{"formula": "AmS2O9", "sg": "P-1, #2", "xc": "r2SCAN meta-GGA", "hole eff. mass (5° from [1−11]) [mₑ]": 6.3, "hole effective mass m_h* at 22° from [010] [mₑ]": 24}
{"formula": "CsKSnSe2S", "sg": "C2/m, #12", "xc": "r2SCAN+rVV10", "electron effective mass m* [mₑ]": 0.58}
{"formula": "BaSr3Pd", "sg": "I4mm", "xc": "PET-OMAD-S (machine-learned potential)", "min. optical phonon freq. at Γ (imag. as negative) [cm⁻¹]": 49.16}
{"formula": "Sc8Cu2Ag", "sg": "C2/m, #12", "xc": "r2SCAN meta-GGA", "electric field gradient V_zz at Cu [×10²¹ V/m²]": -2.59, "η_Q(Cu)": 0.87, "unsigned quadrupole coupling constant (QCC) of Cu [MHz]": 13.8, "highest Cu NQR frequency [MHz]": 7.72, "electric field gradient V_zz at Ag [×10²¹ V/m²]": -2.26, "η_Q(Ag)": 0.84}
{"formula": "La2MnPt3Ga4", "sg": "P-4m2", "xc": "r2SCAN meta-GGA", "orbital-resolved DOS at E_F for La 5d (eV⁻¹ per La atom)": 0.87, "orbital-resolved DOS at E_F for La 4f (eV⁻¹ per La atom)": 0.098, "orbital-resolved DOS at E_F for Mn 3d (eV⁻¹ per Mn atom)": 0.52, "orbital-resolved DOS at E_F for Pt 5d (eV⁻¹ per Pt atom)": 0.29, "orbital-resolved DOS at E_F for Ga 4s (eV⁻¹ per Ga atom)": 0.039, "orbital-resolved DOS at E_F for Ga 4p (eV⁻¹ per Ga atom)": 0.58}
{"formula": "NiCu2Al", "sg": "P4/mmm", "xc": "DFT (PBEsol)", "min. optical phonon freq. at Γ (imag. as negative) [cm⁻¹]": 177.0, "300 K lattice-scattering resistivity in the basal plane [μΩ cm]": 6.098, "c-axis resistivity due to electron-phonon scattering at 300 K [μΩ cm]": 8.964, "EPC constant λ": 0.222, "electron MFP at 300 K [nm]": 12.91}
{"formula": "K2CaP4O12", "sg": "I-4, #82", "xc": "HSE06 hybrid DFT", "calculated minimum direct energy gap [eV]": 7.83, "calculated SOC-corrected band gap [eV]": 7.71}
{"formula": "PF3", "sg": "I-43d, #220", "case": "element: P", "xc": "the Bethe-Salpeter equation for an X-ray absorption spectrum (on r2SCAN's bands)", "Bethe–Salpeter P 1s photoabsorption cross section at the lowest-energy peak [Mb]": 1.27}